WC run on KYS₂ in R-3m, no. 166 finished: unit cell volume (hexagonal axes) = 300.5 Å³, number of atoms in the cell = 12
SevenNet-l3i5+D3(BJ) (machine-learned potential) run on MgSn₂O₃ in Cmc2₁, no. 36 (remark: doubtful: it relaxed to a cell whose proportions differ from the given one's by over 8%) finished: unit cell volume = 379.6 Å³, number of atoms in the cell = 24